## Ru5MoSi4 (space group #123)
AM05 results
unit cell volume: 126.2 Å³
number of atoms in the cell: 10
volume per atom: 12.62 Å³

## Mo5NbTa2 (space group #139)
PET-MAD-S 1.6 (machine-learned potential) results
unit cell volume (Z = 2): 264.0 Å³